Crystal & Symmetry & Method & V/N [Å^3/atom] \\
\hline
FrTlPb & #8 & r2SCAN meta-GGA & 46.3 \\